DFT results

cubic LaMn (Pm-3m), double counting: fixed, bands: r2scan, kelvin: 600, wavelength: 5000 / r2SCAN+DMFT at 600 K with a fixed double counting / energy gap of the paramagnetic phase in the DMFT optical-response calculation: 0.0 eV / reflectance at a wavelength of 5000 nm from dynamical mean-field theory: 82 % / α(5000 nm) from DMFT: 24.6 per μm / optical spectral weight ratio SW_DMFT/SW_band (0.5 eV cutoff): 57 % / α_sol (flat surface, DMFT): 40 % / T_vis of a 10 nm metal film from DMFT: 31 %